Calculated properties

gallium tantalum oxide (GaTaO3) [C2/m] by HSEsol -> volume of the unit cell (Z = 8) 666.4 Å³
zirconium tungsten telluride (ZrWTe4) [P-1] by r²SCAN+rVV10 -> unit-cell volume 2151 Å³, number of formula units Z 12
PrRh2IrB2 [Cccm] by r²SCAN+rVV10 -> cell volume V 324.5 Å³, number of atoms in the cell 24, volume per atom 13.52 Å³
Cl1 N1 O1 [P2_1/m] by optB86b-vdW -> volume of the unit cell (6 atoms) 104.8 Å³
titanium fluoride (TiF4) [P6_3/m] by r²SCAN+U+rVV10 -> unit cell volume 435.9 Å³, number of atoms in the cell 30, volume per atom 14.53 Å³
molybdenum tin germanide (Mo2Sn3Ge) [Fmm2] by BEEF-vdW -> volume of the conventional unit cell 488.2 Å³, number of atoms in the cell 24, volume per atom 20.34 Å³
platinum gold oxide (PtAuO2) [P2/m] by r²SCAN -> volume of the unit cell 113.1 Å³, number of formula units Z 2, volume per atom 14.13 Å³
scheelite-type SrMoO4 [I4_1/a] by PET-OMAD-S+D3(BJ) (machine-learned potential) -> unit cell volume 335.0 Å³, number of formula units Z 4, volume per atom 13.96 Å³
HfRuGa5 intermetallic [P4/mmm] by r²SCAN+rVV10 -> unit cell volume (7 atoms) 115.6 Å³
La3 N1 S3 [Pnma] by r²SCAN -> cell volume 680.4 Å³, number of atoms in the cell 28
ZrO2 [P42/nmc] by rigid-ion Morse (force field) (remark: doubtful: this method may have relaxed the cell to another structure than the given one) -> volume of the conventional unit cell (6 atoms) 66.04 Å³, volume per atom 11.01 Å³
calcium silver bismuth antimonide (Ca2Ag8BiSb) [P-4m2] by r²SCAN -> volume of the unit cell (12 atoms) 254.5 Å³
Al2 As3 Ga2 N1 [Pm] by GGA-PBE -> volume of the conventional unit cell 162.5 Å³, number of atoms in the cell 8
ruthenium tungsten molybdenum oxide (RuWMoO8) [Cm] by MACE-MPA-0 (machine-learned potential) -> volume of the conventional unit cell (Z = 2) 307.4 Å³, volume per atom 13.97 Å³
silver copper bromide (Ag4CuBr5) [R3m] by r²SCAN+rVV10 -> unit cell volume (hexagonal axes, 30 atoms) 828.0 Å³
La3DyNi4 intermetallic [P3m1] by r²SCAN -> cell volume V (8 atoms) 201.3 Å³
PtPd3Si4 [P4mm] by r²SCAN -> conventional cell volume (Z = 1) 114.5 Å³, volume per atom 14.32 Å³
NbNiGa [F-43m] by DFT-LDA -> unit cell volume (Z = 4) 178.6 Å³, volume per atom 14.89 Å³
hafnium titanium oxide (HfTi3O8) [C2/m] by DFT-LDA -> unit cell volume (24 atoms) 253.8 Å³, volume per atom 10.57 Å³
Fe1 Mo1 O5 P1 [Imma] by r²SCAN+U -> conventional cell volume 385.0 Å³, number of atoms in the cell 32
MnPt6Cu intermetallic [Fm-3m] by r²SCAN -> unit cell volume (Z = 4) 470.4 Å³
BeI2 [I41/acd] by r²SCAN -> cell volume 3423 Å³, number of formula units Z 32, volume per atom 35.66 Å³
BiNbTe4 [Imma] by r²SCAN -> volume of the unit cell (Z = 4) 831.2 Å³
Ba4 O1 S3 [P-43m] by r²SCAN -> unit cell volume 304.3 Å³, number of formula units Z 1, volume per atom 38.03 Å³
potassium palladium bromide (K2PdBr4) [P4/mmm] by GGA-PBEsol -> unit cell volume 231.9 Å³, number of atoms in the cell 7
lithium copper cadmium fluoride (Li2CuCdF6) [C2/c] by r²SCAN+U -> unit cell volume 480.4 Å³, number of atoms in the cell 40
Nb2V5MnSiB4 [I4cm] by r²SCAN -> volume of the unit cell 581.4 Å³, number of formula units Z 4, volume per atom 11.18 Å³
Mg4TeS3 [P-43m] by PET-MAD-S 1.6 (machine-learned potential) -> cell volume (8 atoms) 201.2 Å³
titanium sulfide (TiS3) [P2_1/m] by r²SCAN0 -> cell volume V 152.6 Å³, number of formula units Z 2
Ba1 Bi1 Co2 Sb1 [P4/nmm] by GGA-PBE -> volume of the conventional unit cell 228.4 Å³, number of atoms in the cell 10
HgCdI4 [P-4m2] by r²SCAN -> unit cell volume 259.1 Å³, number of atoms in the cell 6
PbMoO3Se [Amm2] by MACE-MPA-0 (machine-learned potential) -> unit cell volume 252.3 Å³, number of formula units Z 2, volume per atom 21.03 Å³